DFT results

Cu2Ni7O9 (I4/mmm); r2SCAN; theoretical lowest direct bandgap 0.20 eV
cubic Ti2C, neutral C self-interstitial, supercell of 24 atoms; vdW-DF-C09; electronic density of states near the Fermi level (within about 0.4 eV) 0.512 states/eV per atom